First-principles data

When MnPt2Te6 [C2/m, #12] is calculated with r2SCAN+rVV10, the single-layer ionization energy (IE) is 4.71 eV, the electron affinity of an isolated layer is 4.58 eV, the monolayer total magnetic moment is 3 μB per formula unit, the layer height h from lowest to highest nucleus is 2.96 Å, the centre-to-centre layer separation in the crystal is 6.03 Å and the nearest atom-pair distance across the interlayer gap is 3.84 Å.